Calculated properties

[r2SCAN] PtSbV6 (Pm-3, #200): largest spin moment within a sphere = 0.86 μB